DFT results

According to GGA-PBEsol, Rh₂Ir (space group P6₃/mmc) has a cell volume (6 atoms) of 82.20 Å³.